Simulation summary

C1 Si2 Th1 V2 (P4/mmm) by DFT (r2SCAN) → volume 15.1 Å³ per atom
Li5CuN2 (P6/mmm) by hybrid DFT (HSE06) → calculated minimum direct band gap 1.92 eV